1. monoclinic Se2 Te1 Zn3 (Cc): r²SCAN and r²SCAN+rVV10 high-frequency dielectric constant ε_∞ 6.94, ionic contribution to the dielectric constant 2.87, index of refraction (n) 2.63, birefringence Δn 0.006, normal-incidence reflectivity from ε_∞ 0.202, α_el 23.1 Å³ per formula unit
2. LiSmO2 (P21/c): r²SCAN high-frequency dielectric constant ε_∞ 4.04, ionic contribution to the dielectric constant 13.5, index of refraction (n) 2.01, birefringence Δn 0.022, normal-incidence reflectivity from ε_∞ 0.113, α_el 5.67 Å³ per formula unit